## monoclinic Cu2CdSiTeSe3 (Cm, #8)
r2SCAN results
heat capacity at 50 K and constant volume: 76.0 J/(mol K)
heat capacity at 100 K and constant volume: 135.2 J/(mol K)
heat capacity at 200 K and constant volume: 175.2 J/(mol K)
heat capacity at 298 K and constant volume: 187.2 J/(mol K)
heat capacity at 600 K and constant volume: 196.0 J/(mol K)
heat capacity at 1000 K and constant volume: 198.4 J/(mol K)

## Zr2Ni2GaBi (I-42d)
r2SCAN results
heat capacity at 50 K and constant volume: 36.6 J/(mol K)
heat capacity at 100 K and constant volume: 93.0 J/(mol K)
heat capacity at 200 K and constant volume: 131.4 J/(mol K)
heat capacity at 298 K and constant volume: 141.0 J/(mol K)
heat capacity at 600 K and constant volume: 147.6 J/(mol K)
heat capacity at 1000 K and constant volume: 148.8 J/(mol K)

## AuSbO3 (C2/m)
r2SCAN results
heat capacity at 50 K and constant volume: 24.0 J/(mol K)
heat capacity at 100 K and constant volume: 45.5 J/(mol K)
heat capacity at 200 K and constant volume: 76.0 J/(mol K)
heat capacity at 298 K and constant volume: 95.0 J/(mol K)
heat capacity at 600 K and constant volume: 115.0 J/(mol K)
heat capacity at 1000 K and constant volume: 121.0 J/(mol K)

## InSbS3 (Pnma)
r²SCAN+rVV10 results
heat capacity at 50 K and constant volume: 36.0 J/(mol K)
heat capacity at 100 K and constant volume: 72.5 J/(mol K)
heat capacity at 200 K and constant volume: 105.5 J/(mol K)
heat capacity at 298 K and constant volume: 115.5 J/(mol K)
heat capacity at 600 K and constant volume: 122.5 J/(mol K)
heat capacity at 1000 K and constant volume: 124.0 J/(mol K)